{"compound": "CoMn3Si4", "space_group": "No. 146", "system": "P interstitial", "method": "r²SCAN", "volume that one added P atom takes up [Å³]": 14.0, "change of the cell's net moment with one P atom added [μB]": -5.02}